DFT results

Task: estimate the r2SCAN result for KNbTeO6 (P4_1).
Answer: magnetic moment 0.00 μB per formula unit

Q: What does r2SCAN give for LuRu (Pm-3m)?
A: The net moment is 0.00 μB per formula unit.

Task: estimate the r2SCAN result for GdPdCd intermetallic (P-62m) (remark: the magnetic order is undecided).
Answer: net magnetic moment per formula unit 7.5 μB

Task: estimate the HSE06 result for uranium antimonide (U3Sb4) (I-43d).
Answer: magnetic moment 7.88 μB/formula unit

Q: What does r2SCAN give for NaBTeO5 (C2/c)?
A: The net moment is 0.00 μB/formula unit.

Q: What does r2SCAN give for BaFeO2F (Pma2)?
A: The net magnetic moment is 0.00 μB per formula unit.

Task: estimate the r2SCAN result for cesium indium tungsten oxide (Cs2InW3O12) (R-3m).
Answer: magnetic moment per formula unit 1.00 μB

Q: What does r2SCAN give for palladium platinum tin phosphide (Pd4PtSnP) (Pmm2)?
A: The magnetic moment is 0.00 μB per formula unit.

Q: What does BEEF-vdW give for uranium gold silicide (UAu2Si2) (P4/nmm) (remark: not the ground state)?
A: The magnetic moment is 2.85 μB per formula unit.

Q: What does r2SCAN+rVV10 give for BaZnSn intermetallic (P6_3/mmc)?
A: The net magnetic moment is 0.00 μB per formula unit.

Task: estimate the PBE result for Hf4Cr2CN (P-3m1) (remark: another spin order may be lower).
Answer: total spin moment per formula unit 4.67 μB

Task: estimate the HSE06 result for silver manganese tin sulfide (Ag2MnSnS4) (I-4).
Answer: net moment 0.00 μB/formula unit

Q: What does r2SCAN give for NdBi2O4Cl (P4/mmm) (remark: 4f moments left out)?
A: The total spin moment is 0.00 μB/formula unit.

Task: estimate the PBE result for D03 Fe3Ga (Fm-3m).
Answer: total magnetic moment per formula unit 6.37 μB

Task: estimate the LDA result for Ca2MgCo2 intermetallic (Immm) (remark: another spin order may be lower).
Answer: net moment per formula unit 1.29 μB

Q: What does r2SCAN+rVV10 give for PtGeSe (Pmn2_1)?
A: The magnetic moment is 0.00 μB/formula unit.

Q: What does r2SCAN give for Mn4CuAl4Ge (P4/m)?
A: The net moment is 0.00 μB/formula unit.

Task: estimate the r2SCAN result for tantalum carbide (Ta3C2) (R-3m).
Answer: net moment 0.00 μB/formula unit

Q: What does r2SCAN give for BaPtIn3 intermetallic (I4mm)?
A: The magnetic moment is 0.00 μB/formula unit.

Task: estimate the LDA result for ScTiRuFe (F-43m).
Answer: total magnetic moment per formula unit 0.00 μB

Task: estimate the r2SCANh result for CdI2-type MnO2.
Answer: net magnetic moment 3.0 μB per formula unit

Task: estimate the r2SCAN result for InAlF6 (Imma).
Answer: magnetic moment per formula unit 0.00 μB

Task: estimate the r2SCAN+U result for lithium iron oxide (LiFeO2) (P-4n2).
Answer: total spin moment 0.00 μB/formula unit

Q: What does MS0 give for Fe2Co intermetallic (P-3m1)?
A: The magnetic moment is 7.00 μB per formula unit.

Task: estimate the r2SCAN result for Fe2RhCo2NiGa2 (P-4m2) (remark: another spin order may be lower).
Answer: magnetic moment 10.64 μB per formula unit

Task: estimate the r2SCAN result for nickel aluminum chromium telluride (NiAlCr4Te8) (F-43m).
Answer: magnetic moment 11.13 μB/formula unit

Task: estimate the r2SCAN+rVV10 result for TiTaNbMo intermetallic (F-43m).
Answer: net magnetic moment 0.00 μB per formula unit

Task: estimate the r2SCAN result for FeIr4Al3 (P4/mmm).
Answer: magnetic moment 4.58 μB per formula unit

Task: estimate the r2SCAN result for ThFe5 (P6/mmm).
Answer: magnetic moment per formula unit 11.6 μB

Task: estimate the r2SCAN+rVV10 result for strontium bismuth oxide (Sr4Bi2O) (I4mm).
Answer: total spin moment per formula unit 0.00 μB

Task: estimate the r2SCAN+rVV10 result for MgCd3S4 (Pmn21).
Answer: net moment 0.00 μB per formula unit

Q: What does r2SCAN give for Na4Cu4Se3S (P6_3/mmc)?
A: The magnetic moment is 0.00 μB per formula unit.